Calculated properties

According to DFT (r2SCAN), Al2Si2O7 (P-1) has a unit cell volume (Z = 1) of 114.6 Å³. At the DFT (PBEsol) level, Hf2GeSiS2 (P-4m2) shows a unit cell volume of 99.17 Å³ and a number of atoms in the cell of 6. According to hybrid DFT (HSE06), ZnBi2O4 (C2/m) has a conventional cell volume of 226.2 Å³ and a number of formula units Z of 2. According to DFT (r2SCAN), BaSc2As2 (I4/mmm) has a volume of the unit cell of 271.5 Å³ and a number of formula units Z of 2. At the DFT (r2SCAN) level, half-Heusler TmNiSb shows a conventional cell volume of 250.0 Å³ and a number of formula units Z of 4. According to HSE12s, Pb2SnS3 (Immm) has a conventional cell volume (Z = 2) of 309.9 Å³. At the DFT (r2SCAN) level, KYIn2I3Cl3 (P1) shows a unit cell volume (Z = 1) of 388.2 Å³ and a volume per atom of 38.82 Å³. At the DFT (PBEsol) level, Tl6SI4 (P4/mnc) shows a volume of the conventional unit cell of 783.6 Å³ and a number of formula units Z of 2. At the r2SCAN+rVV10 level, Sn5Te4 (C2) shows a unit cell volume (126 atoms) of 4026 Å³ and a volume per atom of 31.95 Å³. At the MACE-MPA-0 (machine-learned potential) level, Ni3Rh3Al2 (Pmmm) shows a cell volume V (8 atoms) of 101.4 Å³. At the r2SCAN+rVV10 level, Na6SrBr8 (Fm-3m) shows a unit cell volume (Z = 4) of 1680 Å³. According to MEAM (force field), MnFe3 (Pmmn) has a cell volume (8 atoms) of 95.25 Å³. At the hybrid DFT (HSE06) level, Ru4Pd2Ni2Si7Ge (Cm) shows a cell volume V of 430.0 Å³ and a number of formula units Z of 2. At the DFT (LDA) level, Ti2W (I4/mmm) shows a unit cell volume (Z = 2) of 93.22 Å³. At the DFT (r2SCAN) level, Sc2ZrS (R3m) shows a cell volume (hexagonal axes, 12 atoms) of 255.5 Å³. At the DFT (PBEsol) level, Al2InGaSb4 (P-42m) shows a unit-cell volume (8 atoms) of 243.0 Å³. At the HSEsol level, CsKP3 (Fmmm) shows a volume of the conventional unit cell of 1221 Å³ and a number of atoms in the cell of 40. According to DFT (r2SCAN), Cs2LiAlAs2 (Ibam) has a unit-cell volume (Z = 4) of 705.6 Å³ and a volume per atom of 29.40 Å³. At the DFT (PBEsol) level, cubic BaZrO3 (Pm-3m) shows a unit cell volume of 73.59 Å³ and a number of atoms in the cell of 5. At the DFT (LDA) level, Si2Al3 (R-3m) shows a unit cell volume (hexagonal axes, 15 atoms) of 225.7 Å³. According to DFT (PBEsol), NbRuMo2 (P4/mmm) has a unit cell volume (4 atoms) of 61.38 Å³. At the DFT (r2SCAN) level, MgBe5P4 (R3m) shows a conventional cell volume (hexagonal axes) of 414.6 Å³ and a number of formula units Z of 3. At the DFT (r2SCAN) level, Y6Rh2Sn (Immm) shows a conventional cell volume of 949.0 Å³ and a number of formula units Z of 4. At the DFT (LDA) level, LaYRu4Si4 (Cmmm) shows a cell volume V (20 atoms) of 329.1 Å³ and a volume per atom of 16.45 Å³.